| crystal | symmetry | theory | remark | result |
|---|---|---|---|---|
| LuTaO4 | P21 | r2SCAN | - | magnetic moment per atom 0.00 μ_B/atom |
| HfZrSe2Te2 | P3m1 | PBE+D3(BJ) | - | density of states N(E) averaged over approximately E$_{F}$ ± 0.4 eV 0.239 states/eV per atom |
| HfTa3C4 | P4/mmm | PET-MAD-S 1.6 (machine-learned potential) | without LO-TO splitting | maximum zone-center phonon frequency (no LO-TO splitting) 625 1/cm |
| orthorhombic Sr$_{2}$ScGaO$_{5}$ | - | HSE06 | - | theoretical E$_{g}$ (direct) 4.50 eV |